First-principles data

B3 Ba4 N6 Na1 (space group Im3̄m)
functional: DFT (r2SCAN)
G: 32 GPa
Young's modulus: 83 GPa